Calculated properties

P41212 TeO2(100) on I4/mmm SrO2(001) by r2SCAN+rVV10 → ideal work of separation (W_sep) 0.39 J m-2, minimum interfacial distance 2.54 Å, interfacial dipole energy -0.07 eV
SrAg5(10-10) (P6/mmm) grown on MoS2(0001) (P63/mmc), fit 2 by r2SCAN+rVV10 (remark: this method failed a lab check: work of separation) → ideal work of separation (W_sep) 0.946 J m-2
Li3Sb(110) (Fm-3m) grown on BeSe(110) (F-43m) by r2SCAN+rVV10 → ideal work of separation (W_sep) 0.421 J m-2, minimum interfacial distance 2.51 Å, interfacial dipole energy -0.258 eV
RuAl(111) (Pm-3m) grown on Er(0001) (P63/mmc) by r2SCAN+rVV10 → ideal work of separation (W_sep) 4.87 J m-2, minimum interfacial distance 2.46 Å, work function difference (RuAl minus Er) 0.988 eV
CuPd(110) on a β-silicon nitride-structured Si3N4(10−10) substrate by r2SCAN+rVV10 (remark: this method failed its lab check) → separation work 2.49 J m-2, adhesion energy W_ad (capped at twice the metal's surface energy) 2.49 J m-2, contact angle θ 74 degrees
NiAl(110) (Pm-3m) grown on GdNbO4(010) (C2/c), fit 2 by r2SCAN+rVV10 (remark: this method failed a lab check: work of separation) → ideal work of separation (W_sep) 0.730 J m-2
TiB2(10-11) (P6/mmm) grown on Ti(0001) (P63/mmc) by r2SCAN+rVV10 → ideal work of separation (W_sep) 5.00 J m-2, minimum interfacial distance 2.27 Å, work function difference (TiB2 minus Ti) -0.0543 eV
Tm2O2S(0001) (P-3m1) grown on Y2SiO5(20-1) (C2/c) by r2SCAN+rVV10 → ideal work of separation (W_sep) 1.53 J m-2, minimum interfacial distance 1.77 Å, interfacial dipole energy -0.287 eV
ZrMo2(110) (Fd-3m) grown on SnWO4(010) (Pnna) by r2SCAN+rVV10 (remark: this method failed a lab check: work of separation) → ideal work of separation (W_sep) 2.29 J m-2
Sb(0001) on a HfC(001) substrate by r2SCAN+rVV10 → separation work 0.700 J m-2, adhesion energy W_ad (capped at twice the metal's surface energy) 0.601 J m-2, contact angle θ 0 degrees, interfacial distance 2.67 Å
Pm-3m LaPd3(100) on P4/nmm LaOBr(001) by r2SCAN+rVV10 (remark: this method failed a lab check: work of separation) → ideal work of separation (W_sep) 0.654 J m-2
Pm-3m MgAu(110) on Pnma BaSi2O5(100), fit 2 by r2SCAN+rVV10 (remark: this method failed a lab check: work of separation) → ideal work of separation (W_sep) 0.650 J m-2